First-principles data

When a sheet of NbOBr2 (space group P-1) (2 layers) is calculated with r²SCAN+D3(BJ), the cleavage energy is 0.25 J/m2.